Simulation summary

When Heusler GaTaCo2 is calculated with r²SCAN, the calculated electronic band gap Eg with SOC included is 0.00 eV.

We ran r²SCAN+rVV10 on Y3Te4 in I4/mmm and found that its calculated electronic band gap Eg with SOC included is 0.00 eV.

We ran r²SCAN on Y6As2P3Te in C2/m and found that its calculated electronic band gap Eg with SOC included is 0.00 eV.

We ran r²SCAN on Bi2Ti2SrO in P4/mmm and found that its calculated electronic band gap Eg with SOC included is 0.00 eV.